SiC(110) [F-43m] grown on RuSb2(110) by r²SCAN+rVV10 with HSE06 band edges → valence band offset (film relative to the substrate) -1.29 eV, conduction band offset (film relative to the substrate) 0.42 eV
Pbca ZnSb(010) on Pm-3m BaSnO3(100) by r²SCAN+rVV10 with HSE06 band edges → valence band offset (film relative to the substrate) 3.16 eV, conduction band offset (film relative to the substrate) 1.24 eV
P4/nmm BiOCl(001) on P21/c Ba2Bi2O5(100) by r²SCAN+rVV10 with HSE06 band edges → valence band offset (film relative to the substrate) -0.94 eV
Ca3PN(110) grown on BaSnO3(110), fit 2 by r²SCAN+rVV10 with HSE06 band edges → valence band offset (film relative to the substrate) 2.81 eV, conduction band offset (film relative to the substrate) 1.85 eV
Sn2S3(001) grown on As2S3(010) by r²SCAN+rVV10 with HSE06 band edges → valence band offset (film relative to the substrate) 0.78 eV, conduction band offset (film relative to the substrate) -0.70 eV
SrF2(111) grown on trigonal Pr2O3(0001), fit 3 by r²SCAN+rVV10 with HSE06 band edges (remark: 4f levels left out) → valence band offset (film relative to the substrate) -3.84 eV, conduction band offset (film relative to the substrate) 0.0387 eV
V2Se9(110) grown on monoclinic Al2O3(100) by r²SCAN+rVV10 with HSE06 band edges → valence band offset (film relative to the substrate) 1.69 eV, conduction band offset (film relative to the substrate) -3.42 eV
BaWO4(001) grown on Sr3Sn2O7(100) by r²SCAN+rVV10 with HSE06 band edges → valence band offset (film relative to the substrate) -1.21 eV, conduction band offset (film relative to the substrate) 0.872 eV
AlP(100) grown on LuN(100) by r²SCAN+rVV10 with HSE06 band edges → valence band offset (film relative to the substrate) 0.10 eV, conduction band offset (film relative to the substrate) 1.30 eV
CuGaTe2(103) grown on CuInTe2(103), fit 2 by r²SCAN+rVV10 with HSE06 band edges (remark: not checked against measurements) → valence band offset (film relative to the substrate) 0.07 eV, conduction band offset (film relative to the substrate) 0.44 eV
CaI2(0001) grown on Ba2BiSbO6(10-11) by r²SCAN+rVV10 with HSE06 band edges → valence band offset (film relative to the substrate) -3.01 eV, conduction band offset (film relative to the substrate) -1.43 eV
F-43m BAs(110) on Pmc21 ScAlN2(110) [wurtzite (10-10)] by r²SCAN+rVV10 with HSE06 band edges → valence band offset (film relative to the substrate) 2.56 eV, conduction band offset (film relative to the substrate) 0.11 eV
InAs(111)A grown on MgTiO3(0001), fit 2 by r²SCAN+rVV10 with HSE06 band edges → valence band offset (film relative to the substrate) 3.81 eV, conduction band offset (film relative to the substrate) -1.16 eV
CaGeN2(110) grown on trigonal Pr2O3(0001) by r²SCAN+rVV10 with HSE06 band edges (remark: 4f levels left out) → valence band offset (film relative to the substrate) 1.24 eV, conduction band offset (film relative to the substrate) 0.0508 eV
cubic ZrO2(110) grown on InGaSb2(112) [zincblende (110)] by r²SCAN+rVV10 with HSE06 band edges → valence band offset (film relative to the substrate) -3.58 eV, conduction band offset (film relative to the substrate) 1.30 eV
KPrS2(10-14) grown on tetragonal GeO2(100) by r²SCAN+rVV10 with HSE06 band edges (remark: 4f levels left out) → valence band offset (film relative to the substrate) 1.43 eV, conduction band offset (film relative to the substrate) 0.757 eV
RbSmS2(10-11) grown on PrSF(001) by r²SCAN+rVV10 with HSE06 band edges (remark: 4f levels left out) → valence band offset (film relative to the substrate) 0.29 eV, conduction band offset (film relative to the substrate) 1.30 eV
La2Hf2O7(110) grown on Cu3VS4(110) by r²SCAN+rVV10 with HSE06 band edges → valence band offset (film relative to the substrate) -2.22 eV, conduction band offset (film relative to the substrate) 1.68 eV
CuInSe2(101) grown on AlO2H(100) by r²SCAN+rVV10 with HSE06 band edges → valence band offset (film relative to the substrate) 2.71 eV, conduction band offset (film relative to the substrate) -4.40 eV
Si3Ge(112) [diamond structure (110)] grown on CsH(110) by r²SCAN+rVV10 with HSE06 band edges → valence band offset (film relative to the substrate) 1.71 eV, conduction band offset (film relative to the substrate) -0.68 eV
F-43m InP(110) on F-43m ZnTe(110) by HSE06 hybrid DFT → valence band offset (film relative to the substrate) -0.41 eV
Cmce Ba2PdF6(100) on F-43m HfPdSn(100) by r²SCAN+rVV10 with HSE06 band edges → valence band offset (film relative to the substrate) -2.69 eV, conduction band offset (film relative to the substrate) 0.76 eV
ZnSnAs2(100) grown on MgSiAs2(001) by r²SCAN+rVV10 with dielectric-dependent hybrid r²SCAN band edges (remark: not checked against measurements) → valence band offset (film relative to the substrate) 0.57 eV, conduction band offset (film relative to the substrate) -0.78 eV
InGaN2(110) [wurtzite (10-10)] grown on WSe2(0001), fit 2 by r²SCAN+rVV10 with HSE06 band edges → valence band offset (film relative to the substrate) -0.387 eV, conduction band offset (film relative to the substrate) -0.208 eV